Simulation summary

According to HSE06 hybrid DFT, S_{C} in 4H-CSi (remark: shallow levels aren't counted) has a maximum stable charge of 2 e and a q_min (most negative stable charge) of 0 e.

At the HSE06 hybrid DFT level, a N_{S}-Mo_{W} pair in 2H-S2W (remark: shallow levels aren't counted) shows a maximum stable charge of 0 e and a q_min (most negative stable charge) of -1 e.

According to HSE06 hybrid DFT, a Vac_{O}-Vac_{Hf} pair in HfO2 (Pca2_1, #29) (remark: the host may rearrange around v_Hf–v_O(+2); a lower state of v_Hf–v_O(+2) may be missing; shallow levels aren't counted) has a maximum stable charge of 2 e.

At the HSE06 hybrid DFT level, an In_{Zn}-F_{O} pair in OZn (remark: shallow levels aren't counted) shows a maximum stable charge of 2 e and a q_min (most negative stable charge) of 0 e.

At the HSE06 hybrid DFT level, a Vac_{B}-As_{B} pair in cubic AsB (F-43m, #216) (remark: shallow levels aren't counted) shows a maximum stable charge of 1 e and a q_min (most negative stable charge) of -1 e.

According to HSE06 hybrid DFT, an Y_{Al}-N_{O} pair in α-Al2O3 (remark: N_O–Y_Al(+4) may not be converged; the host may rearrange around N_O–Y_Al(+4); shallow levels aren't counted) has a maximum stable charge of 4 e.

At the HSE06 hybrid DFT level, Mn on Ga's site next to O on N's site in wurtzite GaN (P63mc) (remark: shallow levels aren't counted) shows a maximum stable charge of 2 e and a q_min (most negative stable charge) of 0 e.

At the HSE06 hybrid DFT level, Be_{B} in h-BN (P6_3/mmc, #194) (remark: shallow levels aren't counted) shows a maximum stable charge of 0 e and a q_min (most negative stable charge) of -1 e.

At the HSE06 hybrid DFT level, a Zn_{Ga}-As_{Ga} pair in AsGa (remark: shallow levels aren't counted) shows a maximum stable charge of 1 e and a q_min (most negative stable charge) of -1 e.